CrNbO$_{4}$ [I4$_{1}$md, tetragonal]; r2SCAN+U; current spin polarization P (maximized over direction) 0.00 %; largest altermagnetic band splitting 0.00 eV; mean altermagnetic band splitting 0.000 eV; energy of the lowest non-altermagnetic order relative to the lowest altermagnetic order -11.5 meV per magnetic atom